CdInGaSnP4 in I-4 by ensemble Monte Carlo (on r²SCAN's valleys corrected by HSE06) -> transient electron drift velocity averaged over the initial 50 nm at 100 kV/cm 4.56 10⁷ cm/s, electron v_d (100 kV/cm) 0.89 10⁷ cm/s